DFT results

Crystal; Symmetry; Case; Functional; Result
wurtzite zinc(II) sulfide; P6_3mc, #186; electrons; PBEsol on HSE06 bands; "μ_drift (∥ a, 300 K) 460 cm²/Vs; c-axis drift mobility (300 K) 480 cm²/Vs"
GaAlN2 (gallium aluminum nitride); Pmc2_1, #26; holes; PBEsol on HSE06 bands + SOC; "μ_drift (∥ a, 300 K) 41 cm²/Vs; carrier drift mobility in the b direction at 300 K 27 cm²/Vs; c-axis drift mobility (300 K) 51 cm²/Vs"